Computed values

formula, space group, functional, result
Tl2PuCl6, P-3m1, HISS, volume of the unit cell (9 atoms) 282.5 Å³
Pb5Si7, P3m1, r²SCAN, unit cell volume (Z = 1) 338.1 Å³
V2W2Os, I4/mmm, PBEsol, unit cell volume 141.7 Å³; number of atoms in the cell 10
CuGaSe2, P3m1, MS-PBEl, cell volume 89.91 Å³; number of formula units Z 1; volume per atom 22.48 Å³
C4H14F2CoN2O6, P21/c, r²SCAN, unit cell volume 476.8 Å³; number of formula units Z 2; volume per atom 8.221 Å³
CuMg2Nb2O8, C2/c, r2SCAN+U, conventional cell volume (52 atoms) 576.2 Å³
ordered Mo0.5W0.5Co2Ni, Cmmm, r2SCAN+rVV10, unit-cell volume (16 atoms) 180.6 Å³
CdHgS2, I-42d, HSE06, cell volume 411.6 Å³; number of formula units Z 4; volume per atom 25.73 Å³
SnCd4S2Te3, I4mm, r²SCAN, unit cell volume (20 atoms) 523.6 Å³
ordered Rb0.5Na0.5AuSe0.5S0.5, Amm2, PBEsol, unit cell volume 338.0 Å³; number of atoms in the cell 12
Y3Pt2Ag3, P-62m, LDA, conventional cell volume 163.8 Å³; number of atoms in the cell 8
IrAg3, Pmm2, PBEsol, cell volume V 63.45 Å³; number of atoms in the cell 4